DFT results

crystal  symmetry  method  result
rock-salt manganese mononitride (MnN)  Fm-3m  r2SCAN, quasi-harmonic to first order, at constant pressure, with the electrons' part, if any  constant-pressure heat capacity Cp at 300 K computed with the r2SCAN functional 41.6 J/(mol K)
Ir2TaIn  P4/mmm  r2SCAN meta-GGA  ΔE_hull 79 meV per atom; cohesive energy of the solid 6.63 eV atom⁻¹; density of states at the Fermi energy 0.51 per eV per atom; bare Sommerfeld coefficient 4.80 mJ/(mol K²); density ρ 17.27 g/cc; DFT+SOC formation energy -0.468 eV atom⁻¹